Computed values

## Mo2 Se2 Te4 W1 [P3m1]
r2SCAN + spin-orbit coupling results
spin splitting of the conduction band: 16 meV